Calculated properties

| formula | space group | system | method | remark | result |
|---|---|---|---|---|---|
| ordered Mg₀.₂Zn₀.₈O | P3m1 | N_O defect, site 1b at 1/3 2/3 0.42 | r²SCAN with HSE06 band edges | - | no. of unpaired e⁻ (charge 0) 1; no. of unpaired e⁻ (charge -1) 0.00 |
| Hf₃Ni₄Bi₂Sb₂ | I4̄2m | - | r²SCAN + SOC | - | valence-band spin-splitting energy 49 meV; VB spin-splitting coefficient α 0.38 eV Å; spin-orbit-induced spin splitting in the conduction band 0.00 meV |
| Li4SrP2 | R-3m | interstitial H, in the growth that favours it most | r²SCAN with HSE06 band edges | - | formation energy for E_F in the middle of the band gap 1.26 eV |
| Ca2FeAlPO3 | P4/nmm | - | r2SCAN meta-GGA | - | electric field gradient V_zz at P 1.17 ×10²¹ V/m² |
| Ba2Sr3GaAl5 | P-6m2 | - | r2SCAN meta-GGA | - | number of electrons in occupied 3p states per Al atom 2.6; occupied Al 3p band centre relative to E_F -2.32 eV |
| Cs₂BeCrS₄ | Fddd | - | r²SCAN+rVV10 | - | theoretical min. direct gap 1.15 eV |
| Ba3CdTa2O9 | P-3m1 | O vacancy, site 6i at 0.18 0.82 0.69 | r²SCAN with HSE06 band edges | further charges may be stable | zero-phonon transition energy for hole capture by the q = 0 defect 3.34 eV; Franck–Condon relaxation energy on hole trapping by the 0 charge state 1.29 eV; mean energy of the phonons coupled to hole capture by a centre of charge 0 44 meV; lower-bound estimate of the Huang–Rhys parameter S for hole trapping in charge state 0 29.2; classical barrier for nonradiative hole capture in charge state 0 0.81 eV; peak photon energy emitted if hole capture by the 0 charge state is radiative 2.04 eV |
| RaSr2Hg6As6 | P-31m | - | HSE06 hybrid DFT | doubtful: it includes the strain energy of another functional's geometry | ΔE_f -0.50 eV/atom |
| Cu₂O₃ | Fdd2 | at 600 K | r2SCAN meta-GGA | - | frequency at which the normalised accumulated lattice thermal conductivity reaches 50% 86 cm⁻¹; frequency at which the normalised accumulated lattice thermal conductivity reaches 90% 177 cm⁻¹ |
| FeAl₃Si₂ | Pbcn | at 600 K | r2SCAN meta-GGA | - | frequency at which the normalised accumulated lattice thermal conductivity reaches 50% 83 cm⁻¹; frequency at which the normalised accumulated lattice thermal conductivity reaches 90% 231 cm⁻¹ |
| Ba₂SnN₂ | Cmce | - | r2SCAN meta-GGA | - | reflectance (λ = 450 nm) 29 %; reflectance (λ = 550 nm) 27 %; reflectance (λ = 633 nm) 26 %; reflectance (λ = 650 nm) 25 % |
| SrPr2Lu2O7 | P21 | - | r²SCAN, without spin-orbit coupling, at 300 K | - | electron density-of-states effective mass 2.48 mₑ; m*_DOS,h 3.20 mₑ |